1. NdSbTe4 in P4/nmm: r2SCAN current spin polarization P (majority minus minority) 0.00 %, lowest intraband plasma frequency over all polarization directions 0.57 eV, plasma frequency maximized over polarization directions 8.13 eV, resistivity–mean free path product 15.7 10⁻¹⁶ Ω m², ρ0λ along the optimal transport axis 10.5 10⁻¹⁶ Ω m², r.m.s. velocity on the Fermi surface 13.72 10⁵ m/s
2. NiSnTe in Pca2₁: r2SCAN absorptive part of the interband relative permittivity at 0.5 eV 17, absorptive part of the interband relative permittivity at 0.75 eV 31, absorptive part of the interband relative permittivity at 1 eV 32, absorptive part of the interband relative permittivity at 1.25 eV 36, absorptive part of the interband relative permittivity at 1.5 eV 40, absorptive part of the interband relative permittivity at 2 eV 33
3. GeTa(PO4)3 in R3c: r2SCAN (remark: signs depend on the cell's orientation) d33 (SHG) -2.03 pm/V, d22 (SHG) 1.01 pm/V, d31 (SHG) 0.84 pm/V
4. L12 TaCo₃ in Pm3̄m, Ru-for-Ta substitution (Ru_Ta), 1 in 8: HSE12s D(E) averaged from about 0.4 eV below to about 0.4 eV above EF 0.422 states/eV per atom
5. CuInGa₂ in Cmcm: r2SCAN number of 4s electrons per gallium atom in filled states 1.2, mean energy of the filled gallium 4s states measured from the Fermi level -5.96 eV, number of 4p electrons per gallium atom in filled states 2.1, mean energy of the filled gallium 4p states measured from the Fermi level -3.99 eV
6. ZrSi₂C₃ in Pmm2: PET-OMAD-S (machine-learned potential) lowest q = 0 optical phonon frequency ν_opt (minus sign if imaginary) 96.56 cm-1
7. Ni4CuZn5 in P4/mmm: r2SCAN real part of the dielectric constant at a wavelength of 633 nm -9.5, imaginary part of the dielectric function at 633 nm 13
8. LaZnPO in P4/nmm: HSE06 + SOC intrinsic Seebeck coefficient at 900 K with DOS scattering -754 μV/K
9. TaNbCrFe in F-43m: r2SCAN formation energy per atom 0.06 eV per atom
10. Ir₂PdGe in P2₁/m: r2SCAN volume 14.6 A^3/atom
11. SrGeN2 in C2/c: r2SCAN closest Ge–N contact distance 1.87 angstrom, closest Sr–N contact distance 2.56 angstrom
12. TlPuSe4 in P4/nbm: r²SCAN+rVV10 number of 4p electrons per selenium atom in filled states 4.2, occupied Se 4p band center relative to the valence band maximum -3.17 eV
13. Cs₂Na₂ZrTe₄ in C222: r²SCAN+rVV10 DOS effective mass md* of the conduction band 2.6 m₀, conduction band effective density of states Nc at 300 K 1e+20 cm^-3, energy offset of the second conduction band from the first 0.01 eV, effective mass (holes) 1.0 m₀, valence band DOS mass 0.97 m₀, 300 K effective density of valence-band states NV 2.4e+19 cm^-3
14. TeSe₂ in C2, at 300 K: r²SCAN+rVV10 frequency ω at which the normalized cumulative κL reaches 50% 35 cm-1, frequency ω at which the normalized cumulative κL reaches 90% 65 cm-1
15. YPtAuAg in I4̄m2, +1% uniaxial strain along [001], other dimensions held: PBEsol calculated energy gap 0.00 eV
16. Sr₂PdAu₄Ge₃ in P4̄m2: r2SCAN closest Au–Ge contact distance 2.50 angstrom, closest Pd–Au contact distance 2.69 angstrom, closest Sr–Au contact distance 3.36 angstrom
17. KTaCl2F4 in P42/mcm: HSE06 calculated min. direct gap 5.80 eV, bandgap calculated with spin–orbit coupling (SOC) 5.66 eV, calculated minimum vertical band gap in the presence of SOC 5.72 eV
18. Y₃Pd₂Ge₄ in C2/m: r2SCAN absorptive part of the interband relative permittivity at 0.5 eV 42, absorptive part of the interband relative permittivity at 0.75 eV 39, absorptive part of the interband relative permittivity at 1 eV 27, absorptive part of the interband relative permittivity at 1.25 eV 24, absorptive part of the interband relative permittivity at 1.5 eV 21, absorptive part of the interband relative permittivity at 2 eV 15
19. NiCr in Pmma: HSE06 volume 10.6 A^3/atom
20. 24R-carborundum, B-for-C substitution (B_C), site 3a at 0 0 0.24, in the growth that favours it most: r²SCAN with HSE06 band edges defect formation energy with EF halfway between the VBM and CBM 1.60 eV
21. Ho₆WO₁₂ in R3̄, at 600 K: r2SCAN phonon thermal conductivity along the a axis 2.1 W/mK, b-axis lattice thermal conductivity 2.1 W/mK, c-axis phonon thermal conductivity kph 2.6 W/mK
22. Ba2FeOsO6 in R-3m: HSE06 largest sphere-integrated Fe moment magnitude 3.92 μ_B, largest sphere-integrated Os moment magnitude 1.36 μ_B
23. Sr₄AuBi₂Sb₂ in C2/m: r²SCAN+rVV10 closest Au–Sb contact distance 2.67 angstrom, shortest Bi–Bi distance 3.08 angstrom, closest Sr–Au contact distance 3.16 angstrom
24. rhombohedral SrNiF₆(101̄0)/orthorhombic CuSbS₂(001) interface: r²SCAN+rVV10 with HSE06 band edges valence band lineup (SrNiF₆ measured from CuSbS₂) -2.80 eV, conduction band lineup (SrNiF₆ measured from CuSbS₂) -0.60 eV
25. CsKBi₂O₄ in C2: r²SCAN+D3(BJ) calculated energy gap 2.55 eV
26. InHf₃N₂ in P6₃/mmc: r2SCAN number of 2p electrons per nitrogen atom in filled states 4.1, mean energy of the filled nitrogen 2p states measured from the Fermi level -5.60 eV
27. L12 FePt₃: r²SCAN+DMFT at 600 K with a fixed double counting, paramagnetic paramagnetic DMFT band gap 0.0 eV, instantaneous local moment (DFT+DMFT) 3.018 μ_B, long-time μ_loc (DMFT) 2.86 μ_B
28. Ca₂Pd₃Ge in R3̄m, mobile electrons: r²SCAN + SOC (remark: The undoped crystal's own electrons and holes change the coefficient by 10 μV/K or more up to 10²¹ per cm³ at 300 K, up to 10²¹ at 600 K and up to 10²¹ at 900 K, and the second set's often at heavier doping and lower temperature too. Those values hang on the overlap, and on giving electrons and holes the same relaxation time) thermopower S with 1e+18 carriers/cm³ at 900 K -17 μV/K, thermopower S with 1e+19 carriers/cm³ at 900 K -17 μV/K, thermopower S with 1e+20 carriers/cm³ at 900 K -18 μV/K, thermopower S with 1e+21 carriers/cm³ at 900 K -19 μV/K
29. Si3N4 in P-3m1: r2SCAN B0 107 GPa; vs observed: Si3N4 (β, P63/m): bulk modulus = 236 GPa
30. α-SrGe(PO₄)₂, p-type carriers: r²SCAN + SOC maximum S²σ/τ at 300 K 12 ×10¹⁰ W/(m K² s), maximum S²σ/τ at 600 K 25 ×10¹⁰ W/(m K² s), maximum S²σ/τ at 900 K 31 ×10¹⁰ W/(m K² s)
31. AlB2-type yttrium disilicide, -1% uniaxial strain along [0001]: LDA D(E) averaged from about 0.2 eV below to about 0.2 eV above EF 0.575 states/eV per atom, mean carrier speed at the Fermi energy 7.073 10⁵ m/s
32. Cu₂InAlSe₂S₂ in C2: r2SCAN mean Bader effective charge QB of Cu 0.48 e, mean Bader effective charge QB of In 1.22 e, mean Bader effective charge QB of Al 2.26 e, mean Bader effective charge QB of Se -1.05 e, mean Bader effective charge QB of S -1.18 e